At the HSE06 level, cubic Cd4 Mo1 (Im3̄m) shows a unit-cell volume (Z = 2) of 285.3 Å³.
At the Buckingham (force field) level, hexagonal titanium dioxide (P6₂22) shows a unit-cell volume of 192.6 Å³ and a number of atoms in the cell of 9.
At the GGA-PBE level, orthorhombic Ca2 O6 Ti1 Zr1 (Pmm2) shows a unit cell volume (10 atoms) of 138.2 Å³.
According to GGA-PBEsol, orthorhombic Co6 Li1 Ni2 Zr6 (Immm) has a cell volume of 442.4 Å³, a number of atoms in the cell of 30 and a volume per atom of 14.75 Å³.
According to rev-vdW-DF2, hexagonal C1 Nb1 Sn1 W1 (P6̄m2) has a cell volume of 122.6 Å³, a number of formula units Z of 2 and a volume per atom of 15.32 Å³.
At the PBE+U level, orthorhombic Ba1 Cd1 Fe4 O8 (Imm2) shows a unit cell volume (Z = 2) of 407.1 Å³ and a volume per atom of 14.54 Å³.
According to HSEsol, tetragonal Ag2 Ni1 (I4/mmm) has a conventional cell volume (Z = 2) of 86.99 Å³.
At the GGA-PBE level, cubic Au2 In1 Sn1 (F4̄3m) shows a unit cell volume of 356.3 Å³ and a number of atoms in the cell of 16.
According to r²SCAN, epsilon-titanium hydride has a cell volume V (Z = 2) of 42.59 Å³.
At the GGA-PBEsol level, cubic Pt1 Zn2 (Fm3̄m) shows a unit-cell volume (12 atoms) of 203.9 Å³.
According to r²SCAN, hexagonal Ba1 Cu1 O3 Y1 (P6₃/mmc) has a volume of the unit cell of 202.3 Å³ and a number of formula units Z of 2.
At the LDA level, tetragonal Cd1 Mg2 Ti1 (P4/mmm) shows a unit-cell volume (Z = 1) of 73.44 Å³.